Crystal  Space group  Case  Functional  Remark  Mean electron mass [m_e]
BaPaZnP3  P2_1/m  -  r2SCAN+rVV10  -  0.79
Rb2ZnGeS4  Fddd  -  r2SCAN+rVV10  -  0.68
2H-BaNiO3  -  ε_biax = +2% in the (11-20) plane  DFT-LDA  doubtful  1.30
LaCrS3  Pnma  -  r2SCAN, over all directions  -  0.97
Cs2GeTe2  Ibam  -  GGA-PBEsol  -  1.03
NaPbSeF  P4/nmm  -  optB88-vdW  -  0.36
Cs3NaTh2S6  C2/m  -  r2SCAN+rVV10  -  0.76
C13H9IN2O2  P-1  -  r2SCAN+rVV10  -  13.00